Computed values

[r2SCAN] CaOs2Ge2 in No. 139 (remark: with spin-orbit coupling): energy relative to the most stable decomposition products = 63 meV/atom
[r2SCAN] MnZr3N5 in No. 10: energy relative to the most stable decomposition products = 35 meV/atom